Simulation summary

MVS run on Ni4Rh in I4/m finished: total spin moment per formula unit = 4.11 μB
HSE06 run on MgSnO3 (magnesium metastannate) in Pnma finished: total spin moment per formula unit = 0.00 μB
r²SCAN+rVV10 run on Sn2Sb2Te5 in P-3m1 finished: total spin moment per formula unit = 0.00 μB
r²SCAN+U run on Nb4Co2O13 in P-1 finished: total spin moment per formula unit = 0.00 μB
r2SCAN run on CuV2O6 (copper metavanadate) in P-1 finished: total spin moment per formula unit = 0.00 μB
r2SCAN run on MnNb3O6 in C2/m finished: total spin moment per formula unit = 0.00 μB
PBE run on Cr2AlCuTe6 in R3 (remark: another spin order may be lower) finished: total spin moment per formula unit = 5.12 μB
HSE06 run on TiLuRbO4 in P4/nmm finished: total spin moment per formula unit = 0.00 μB